r²SCAN run on Ag5In (space group C2/m) finished: energy above the convex hull = 0.0 meV per atom, atomization energy per atom = 2.83 eV per atom, total DOS at the Fermi energy = 0.28 per eV per atom, Sommerfeld parameter γ from the bare DOS at E_F = 3.90 mJ/(mol K²), density = 10.07 g/cm³